Simulation summary

In the lab, SnTe (Fm-3m) shows a density of 6.45 g/cm³ (298 K) and a cohesive energy of 568 kJ/mol, or 2.94 eV per atom (heats of formation). At the r2SCAN+rVV10 level, cubic SnTe (Pm-3m) shows a density of 7.14 g/cm³, a decomposition energy (negative if stable) of 286 meV atom⁻¹, a cohesive energy (E_coh) of 2.98 eV per atom and an electronic density of states at the Fermi level N(E_F) of 0.70 per eV per atom.
At the DFT-PBE level, Pb2CoWO6 (R3) shows a density of 9.56 g/cm³, a decomposition energy (negative if stable) of 128 meV atom⁻¹ and a cohesive energy (E_coh) of 5.25 eV per atom.
According to DFT-r2SCAN, monoclinic In7Rh (P21/c) (spin-restricted) has a density of 7.90 g/cm³, a cohesive energy (E_coh) of 2.97 eV per atom and an electronic density of states at the Fermi level N(E_F) of 0.37 per eV per atom.
At the DFT-r2SCAN level, orthorhombic NiMg8Ce (Immm) shows a density of 2.86 g/cm³, a decomposition energy (negative if stable) of 54 meV atom⁻¹, a cohesive energy (E_coh) of 2.27 eV per atom and an electronic density of states at the Fermi level N(E_F) of 0.58 per eV per atom.
According to DFT-r2SCAN, monoclinic Sc3AsS3 (Pc) has a density of 3.41 g/cm³, a decomposition energy (negative if stable) of 36 meV atom⁻¹ and a cohesive energy (E_coh) of 5.39 eV per atom.
According to r2SCAN+rVV10, tetragonal Os2CaP2 (I4/mmm) has a density of 10.01 g/cm³, a decomposition energy (negative if stable) of -26 meV atom⁻¹, a cohesive energy (E_coh) of 6.03 eV per atom and an electronic density of states at the Fermi level N(E_F) of 0.26 per eV per atom.
At the DFT-r2SCAN level, trigonal Be2EuP2 (P-3m1) shows a density of 4.63 g/cm³, a decomposition energy (negative if stable) of -85 meV atom⁻¹, a cohesive energy (E_coh) of 4.16 eV per atom and an electronic density of states at the Fermi level N(E_F) of 0.21 per eV per atom.
According to r2SCAN+U+rVV10, tetragonal CoSr2O2Br2 (I4/mmm) has a density of 5.22 g/cm³ and a decomposition energy (negative if stable) of -32 meV atom⁻¹.